Simulation summary

## Cd4Al6O12Se (space group I-43m)
r2SCAN results
elastic constant (C11): 142 GPa
elastic constant (C12): 90.4 GPa
elastic constant (C44): 40.9 GPa

## Bi2Ti2O7 (space group C2/m), H_{i}
HSE06 results
transition level above valence band (+1/-1): 3.14 eV
transition level below conduction band (+1/-1): 0.71 eV